DFT results

Formula; Symmetry; System; Functional; Remark; Result
BaF3; Pmmn; -; r²SCAN; -; bulk modulus 59 GPa
film of divanadium hydride on 4H-SiC(0001̄); -; -; r²SCAN with HSE06 band edges; this method failed its lab check; "electron barrier 1.08 eV; hole barrier 2.06 eV"
K2Au2SnS4; P-1; Sb on Sn's site; r²SCAN+rVV10 with HSE06 band edges; -; emission width at 300 K (hole capture at charge 0) 0.44 eV
Y4Cu2AuZn; R-3m; -; r²SCAN; -; states at the Fermi level 0.58 per eV per atom
InPSe3S; P1; -; r²SCAN+rVV10 and r²SCAN; signs depend on the cell's orientation; "piezoelectric strain coefficient (d21) -0.4 pC/N; piezoelectric strain coefficient (d22) 1.1 pC/N; piezoelectric strain coefficient (d23) -0.7 pC/N; piezoelectric strain coefficient (d24) -2.8 pC/N; piezoelectric strain coefficient (d25) 1.5 pC/N; piezoelectric strain coefficient (d26) 0.8 pC/N"
M-neodymium tantalate; -; -; r²SCAN; -; distance to the next valence band 0.16 eV
Eu₂(CN₂)Cl₂; C2/m; at 300 kelvin; r²SCAN; -; "cubic forces at classical thermal displacements percent of harmonic 18; four phonon percent of heat carrying phonons scattering 10; tunnelling percent of conductivity 3"
pyroxene CaNiGe₂O₆; -; -; r²SCAN+U; -; "quadrupole coupling size (Ni) 2.78 MHz; highest NQR line (Ni) 1.41 MHz; field gradient Vzz (Ge) -11.1 ×10²¹ V/m²; field gradient's asymmetry (Ge) 0.62; quadrupole coupling size (Ge) 52.6 MHz; highest NQR line (Ge) 8.49 MHz"
NaCaIrH6; F-43m; at 300 K; r²SCAN; -; "cubic forces at classical thermal displacements percent of harmonic 19; tunnelling percent of conductivity 2"
zinc oxide (ZnO); -; diffusion of interstitial Al, q=+3; CCSD(T) embedded in RPA+; "In r2SCAN a form with the displaced host atom further from the guest, or the host further rearranged, lies up to 0.3 eV below the lowest compact form; this method missed its lab check"; migration barrier (within the (0 0 1) plane) 1.68 eV
ordered Zr₀.₅Ti₀.₅Si; Pmn2₁; -; r²SCAN; -; phonon-limited resistivity at 300 K along the best direction 22.16 μΩ cm
Ac₂MgZrTe₆ (112); P2₁/c; -; r²SCAN+rVV10; -; surface energy 0.6 J/m²
La₂AgAlS₅; Cmc2₁; -; r²SCAN; signs depend on the cell's orientation; "electrons' part of the Pockels coefficient (r23) 0.71 pm/V; electrons' part of the Pockels coefficient (r42) 0.71 pm/V; electrons' part of the Pockels coefficient (r33) -0.01 pm/V; electrons' part of the Pockels coefficient (r13) -0.05 pm/V; electrons' part of the Pockels coefficient (r51) -0.05 pm/V"
YbZrAs₂; R3̄m; -; r²SCAN; -; "nearest neighbours (Zr–As) 2.75 Å; nearest neighbours (Yb–As) 2.86 Å"
CoNi₇ (101̄0); P6̄m2; terminated by 2 Ni, with 2 Ni and CoNi beneath; r²SCAN; -; work function 4.8 eV
gamma-tellurium dioxide; -; conduction electrons; HSE06 with spin–orbit coupling; -; highest power factor over relaxation time (with a coefficient of at least 100 microvolt per K, 300 K) 8.1 ×10¹⁰ W/(m K² s)